Simulation summary

Ba₅Y₈Mn₄O₂₁ (#87), T = 600 K by r²SCAN+U -> frequency below which heat is carried (50%) 47 cm-1, frequency below which heat is carried (90%) 225 cm-1
BeCdGe₂As₄ (#82), T = 600 K by r2SCAN meta-GGA -> frequency below which heat is carried (50%) 39 cm-1, frequency below which heat is carried (90%) 101 cm-1
GdPtSb (#216), T = 600 K by r2SCAN meta-GGA -> frequency below which heat is carried (50%) 45 cm-1, frequency below which heat is carried (90%) 141 cm-1
ordered inverse spinel MgGa₂O₄ (#91), T = 300 K by r2SCAN meta-GGA -> frequency below which heat is carried (50%) 76 cm-1, frequency below which heat is carried (90%) 135 cm-1
AgCoIrF6 (P-31c), at 300 K by r²SCAN+U -> frequency below which heat is carried (50%) 40 cm-1, frequency below which heat is carried (90%) 136 cm-1
NbP₂S₆ (#1), T = 600 K by r²SCAN+rVV10 -> frequency below which heat is carried (50%) 44 cm-1, frequency below which heat is carried (90%) 86 cm-1
namansilite (NaMnSi₂O₆), T = 600 K by r²SCAN+U -> frequency below which heat is carried (50%) 89 cm-1, frequency below which heat is carried (90%) 409 cm-1
Mg₂Mn₂Ta₂O₉ (#165), T = 300 K by r²SCAN+U -> frequency below which heat is carried (50%) 61 cm-1, frequency below which heat is carried (90%) 120 cm-1